r²SCAN run on Ag2ZnGa in P4/mmm finished: ΔE_hull = 74 meV atom⁻¹, cohesive energy = 2.47 eV per atom, N(EF) = 0.23 per eV per atom, bare Sommerfeld coefficient = 2.16 mJ/(mol K²), crystallographic density Dx = 8.99 g/cm³
r2SCAN+rVV10 run on V₂Te₃Se in C2/m finished: ΔE_hull = 80 meV atom⁻¹, cohesive energy = 3.92 eV per atom, N(EF) = 0.48 per eV per atom, bare Sommerfeld coefficient = 6.72 mJ/(mol K²), crystallographic density Dx = 6.39 g/cm³, E_form (SOC) = -0.568 eV per atom
r²SCAN run on VFeCo₂ intermetallic in R-3m finished: ΔE_hull = 176 meV atom⁻¹, cohesive energy = 4.71 eV per atom, N(EF) = 0.77 per eV per atom, bare Sommerfeld coefficient = 7.24 mJ/(mol K²), crystallographic density Dx = 8.25 g/cm³
r²SCAN run on IrPdAl₂ intermetallic in P4/mmm finished: ΔE_hull = 21 meV atom⁻¹, cohesive energy = 5.56 eV per atom, N(EF) = 0.21 per eV per atom, bare Sommerfeld coefficient = 1.96 mJ/(mol K²), crystallographic density Dx = 10.55 g/cm³, E_form (SOC) = -0.944 eV per atom
r²SCAN run on Sc3AlGe2 in Immm finished: ΔE_hull = 38 meV atom⁻¹, cohesive energy = 4.71 eV per atom, N(EF) = 0.57 per eV per atom, bare Sommerfeld coefficient = 8.10 mJ/(mol K²), crystallographic density Dx = 4.42 g/cm³
r²SCAN run on scandium platinum germanide Sc₂Pt₂Ge₃ in Cmcm finished: ΔE_hull = 159 meV atom⁻¹, cohesive energy = 5.26 eV per atom, N(EF) = 0.33 per eV per atom, bare Sommerfeld coefficient = 5.39 mJ/(mol K²), crystallographic density Dx = 9.39 g/cm³, E_form (SOC) = -0.812 eV per atom
r²SCAN run on TaNbZn in Cmmm finished: ΔE_hull = 92 meV atom⁻¹, cohesive energy = 5.32 eV per atom, N(EF) = 0.53 per eV per atom, bare Sommerfeld coefficient = 3.78 mJ/(mol K²), crystallographic density Dx = 11.29 g/cm³, E_form (SOC) = -0.038 eV per atom
r²SCAN run on yttrium palladium arsenide YPd₄As₂ in P4₂/mnm finished: ΔE_hull = 9 meV atom⁻¹, cohesive energy = 4.52 eV per atom, N(EF) = 0.46 per eV per atom, bare Sommerfeld coefficient = 7.63 mJ/(mol K²), crystallographic density Dx = 9.21 g/cm³
r²SCAN run on TiNb₃V intermetallic in P2₁/m finished: ΔE_hull = 48 meV atom⁻¹, cohesive energy = 5.70 eV per atom, N(EF) = 1.10 per eV per atom, bare Sommerfeld coefficient = 12.90 mJ/(mol K²), crystallographic density Dx = 7.33 g/cm³
r²SCAN run on NiPdIn₄ intermetallic in I4/mcm finished: ΔE_hull = 72 meV atom⁻¹, cohesive energy = 3.34 eV per atom, N(EF) = 0.43 per eV per atom, bare Sommerfeld coefficient = 6.12 mJ/(mol K²), crystallographic density Dx = 8.79 g/cm³
r²SCAN run on Mg₂Ir₃Zn intermetallic in P6₃/mmc finished: ΔE_hull = 94 meV atom⁻¹, cohesive energy = 4.65 eV per atom, N(EF) = 0.64 per eV per atom, bare Sommerfeld coefficient = 9.06 mJ/(mol K²), crystallographic density Dx = 11.96 g/cm³, E_form (SOC) = -0.292 eV per atom
r²SCAN run on Th11Ru12C18 in I-43m finished: ΔE_hull = 0.0 meV atom⁻¹, cohesive energy = 7.17 eV per atom, N(EF) = 0.34 per eV per atom, bare Sommerfeld coefficient = 33.2 mJ/(mol K²), crystallographic density Dx = 10.5 g/cm³, E_form (SOC) = -0.386 eV per atom